First-principles data

triclinic vanadium oxydifluoride (VOF2) in P1 / r2SCAN+U / net magnetic moment 0.25 μB per atom
orthorhombic LiSrGe2 in Pnma / DFT-r2SCAN / quadrupole coupling size (Sr) 17.8 MHz / highest NQR line (Sr) 2.97 MHz
Al2PAs in P3m1, at 1 GPa / DFT-r2SCAN / lowest optical phonon at the zone centre (negative if imaginary) 92.93 cm⁻¹ / mean lattice thermal conductivity at 300 K 61.83 W/(m K) / lattice thermal conductivity across the c axis at 300 K 68.75 W/(m K) / lattice thermal conductivity along the c axis at 300 K 47.98 W/(m K) / mean lattice thermal conductivity at 300 K with a single isotope of each element 61.83 W/(m K)
monoclinic antimony pentachloride (SbCl5) in P2_1/c, at 1 GPa / rVV10 (remark: without LO-TO splitting) / highest zone-center phonon frequency 353 cm⁻¹